Calculated properties

formula	space group	functional	result
Au3Ag2Sb	Cmmm, No. 65	r2SCAN	antimony 5p occupation number per atom 3.6; normalized first moment of the occupied Sb 5p projected density of states about E_F -3.94 eV
GaBiO3	R3c, No. 161	r2SCAN	gallium 4p occupation number per atom 0.8; barycentre of the filled part of the Ga 4p band referenced to the valence band edge E_v -4.10 eV; oxygen 2p occupation number per atom 5.0; barycentre of the filled part of the O 2p band referenced to the valence band edge E_v -2.48 eV
Rh4Ag3SrO12	Im-3, No. 204	r2SCAN	silver 4d occupation number per atom 9.2; normalized first moment of the occupied Ag 4d projected density of states about E_F -4.63 eV; rhodium 4d occupation number per atom 7.1; normalized first moment of the occupied Rh 4d projected density of states about E_F -3.21 eV; oxygen 2p occupation number per atom 4.9; normalized first moment of the occupied O 2p projected density of states about E_F -4.26 eV
CsTl2MoCl6	P21/c	r2SCAN+U+rVV10	cesium 5p occupation number per atom 6.0; barycentre of the filled part of the Cs 5p band referenced to the valence band edge E_v -7.50 eV; thallium 6s occupation number per atom 1.9; barycentre of the filled part of the Tl 6s band referenced to the valence band edge E_v -3.63 eV; thallium 6p occupation number per atom 0.8; molybdenum 4d occupation number per atom 4.5
InSb4F13	I-4, No. 82	r2SCAN	indium 5s occupation number per atom 1.9; barycentre of the filled part of the In 5s band referenced to the valence band edge E_v -0.53 eV; indium 5p occupation number per atom 0.3; barycentre of the filled part of the In 5p band referenced to the valence band edge E_v -4.29 eV; antimony 5s occupation number per atom 1.7; barycentre of the filled part of the Sb 5s band referenced to the valence band edge E_v -5.77 eV
Cs2B4O5(OH)4·H2O	P-1, No. 2	r2SCAN	oxygen 2p occupation number per atom 5.0; barycentre of the filled part of the O 2p band referenced to the valence band edge E_v -2.87 eV
MnFe3Co8Ga4	R-3m	r2SCAN	manganese 3d occupation number per atom 5.7; normalized first moment of the occupied Mn 3d projected density of states about E_F -2.20 eV; iron 3d occupation number per atom 6.6; normalized first moment of the occupied Fe 3d projected density of states about E_F -3.08 eV; cobalt 3d occupation number per atom 7.9; normalized first moment of the occupied Co 3d projected density of states about E_F -1.91 eV
SrLa2Fe2O7	I4/mmm	r2SCAN+U	lanthanum 5d occupation number per atom 1.2; barycentre of the filled part of the La 5d band referenced to the valence band edge E_v -2.73 eV; lanthanum 4f occupation number per atom 0.2; barycentre of the filled part of the La 4f band referenced to the valence band edge E_v -1.94 eV; iron 3d occupation number per atom 5.7; barycentre of the filled part of the Fe 3d band referenced to the valence band edge E_v -5.40 eV
Cr3GaNa4O8	R-3m, No. 166	r2SCAN+U	oxygen 2p occupation number per atom 5.1; barycentre of the filled part of the O 2p band referenced to the valence band edge E_v -3.12 eV
VTa6Ti2	C2/m, No. 12	r2SCAN	titanium 3d occupation number per atom 2.8; normalized first moment of the occupied Ti 3d projected density of states about E_F -1.26 eV; tantalum 5d occupation number per atom 4.1; normalized first moment of the occupied Ta 5d projected density of states about E_F -1.71 eV; vanadium 3d occupation number per atom 3.8; normalized first moment of the occupied V 3d projected density of states about E_F -1.48 eV
Co2CdKCl8	P-1, No. 2	r2SCAN+U+rVV10	chlorine 3p occupation number per atom 5.6; barycentre of the filled part of the Cl 3p band referenced to the valence band edge E_v -1.88 eV
TiW2AlC2	P63/mmc	r2SCAN	titanium 3d occupation number per atom 2.8; normalized first moment of the occupied Ti 3d projected density of states about E_F -4.18 eV; tungsten 5d occupation number per atom 4.9; normalized first moment of the occupied W 5d projected density of states about E_F -3.89 eV; aluminum 3p occupation number per atom 2.2; normalized first moment of the occupied Al 3p projected density of states about E_F -4.39 eV
TiCoSn	Pnma	r2SCAN	titanium 3d occupation number per atom 3.0; normalized first moment of the occupied Ti 3d projected density of states about E_F -1.92 eV; cobalt 3d occupation number per atom 7.9; normalized first moment of the occupied Co 3d projected density of states about E_F -2.39 eV; tin 5s occupation number per atom 1.4; normalized first moment of the occupied Sn 5s projected density of states about E_F -8.38 eV
Cr2LuCsO8	P-3m1, No. 164	r2SCAN	chromium 3d occupation number per atom 3.9; barycentre of the filled part of the Cr 3d band referenced to the valence band edge E_v -3.53 eV; oxygen 2p occupation number per atom 4.7; barycentre of the filled part of the O 2p band referenced to the valence band edge E_v -1.93 eV
Ga4Pt6La	P-6m2, No. 187	r2SCAN	gallium 4s occupation number per atom 1.2; normalized first moment of the occupied Ga 4s projected density of states about E_F -7.33 eV; gallium 4p occupation number per atom 2.2; normalized first moment of the occupied Ga 4p projected density of states about E_F -4.26 eV
Pu3Cs4O10	P-1, No. 2	r2SCAN+U	oxygen 2p occupation number per atom 4.7; barycentre of the filled part of the O 2p band referenced to the valence band edge E_v -2.92 eV
BaAu2Ge	I-4m2	r2SCAN	barium 5p occupation number per atom 6.0; normalized first moment of the occupied Ba 5p projected density of states about E_F -13.64 eV; gold 5d occupation number per atom 9.7; normalized first moment of the occupied Au 5d projected density of states about E_F -4.38 eV; germanium 4s occupation number per atom 1.6; normalized first moment of the occupied Ge 4s projected density of states about E_F -8.48 eV
GaPd4Y2Ge3	P-4m2, No. 115	r2SCAN	gallium 4p occupation number per atom 2.2; normalized first moment of the occupied Ga 4p projected density of states about E_F -3.38 eV; germanium 4s occupation number per atom 1.4; normalized first moment of the occupied Ge 4s projected density of states about E_F -9.22 eV; germanium 4p occupation number per atom 2.9; normalized first moment of the occupied Ge 4p projected density of states about E_F -3.42 eV
Ga3AuNb12	Pmmm, No. 47	r2SCAN	gallium 4p occupation number per atom 2.3; normalized first moment of the occupied Ga 4p projected density of states about E_F -2.74 eV
VNb5Ta4	P4/mmm, No. 123	r2SCAN	tantalum 5d occupation number per atom 4.0; normalized first moment of the occupied Ta 5d projected density of states about E_F -1.66 eV; niobium 4d occupation number per atom 4.3; normalized first moment of the occupied Nb 4d projected density of states about E_F -1.77 eV; vanadium 3d occupation number per atom 3.8; normalized first moment of the occupied V 3d projected density of states about E_F -1.59 eV
KYSe2O6	Pnma, No. 62	r2SCAN	potassium 3p occupation number per atom 6.0; barycentre of the filled part of the K 3p band referenced to the valence band edge E_v -11.47 eV; yttrium 4d occupation number per atom 1.2; barycentre of the filled part of the Y 4d band referenced to the valence band edge E_v -3.26 eV; selenium 4p occupation number per atom 2.1; barycentre of the filled part of the Se 4p band referenced to the valence band edge E_v -4.76 eV
C18H18N2O8	P-1, No. 2	r2SCAN+rVV10	nitrogen 2p occupation number per atom 3.6; barycentre of the filled part of the N 2p band referenced to the valence band edge E_v -4.06 eV
olivine-type TmNaGeO4	-	r2SCAN	thulium 5d occupation number per atom 1.2; barycentre of the filled part of the Tm 5d band referenced to the valence band edge E_v -2.32 eV; germanium 4s occupation number per atom 0.5; barycentre of the filled part of the Ge 4s band referenced to the valence band edge E_v -6.14 eV; germanium 4p occupation number per atom 1.0; barycentre of the filled part of the Ge 4p band referenced to the valence band edge E_v -3.35 eV
C13H12Cl2N2OZn	P-1	r2SCAN+rVV10	carbon 2p occupation number per atom 2.7; barycentre of the filled part of the C 2p band referenced to the valence band edge E_v -4.78 eV; oxygen 2p occupation number per atom 4.1; barycentre of the filled part of the O 2p band referenced to the valence band edge E_v -4.70 eV; chlorine 3p occupation number per atom 5.7; barycentre of the filled part of the Cl 3p band referenced to the valence band edge E_v -1.36 eV